compound  symmetry  functional  powder SHG coefficient [pm/V]  maximum SHG coefficient d for parallel pump and harmonic polarizations [pm/V]  Miller δ [pm/V]
Sr(OH)Cl  P63mc  r²SCAN  0.61  1.22  0.140
ZnS (zinc sulphide)  P6_3mc, hexagonal  r²SCAN  6.13  11.5  0.071
B5CaF3O7  Cmc2_1, orthorhombic  r²SCAN  0.77  1.15  0.307